{"formula": "triclinic CoNa4O8P2", "sg": "P-1, No. 2", "xc": "PBE+U", "E_f [eV per atom]": -2.45}
{"formula": "orthorhombic CeCoSi2", "sg": "Cmcm, No. 63", "xc": "DFT-PBE", "E_f [eV per atom]": -0.78}
{"formula": "trigonal GeMgN2", "sg": "P3m1, No. 156", "xc": "PET-MAD-S 1.6 (machine-learned potential)", "E_f [eV per atom]": -0.55}
{"formula": "orthorhombic Er7Ni2Te2", "sg": "Imm2, No. 44", "xc": "DFT-PBE", "E_f [eV per atom]": -0.68}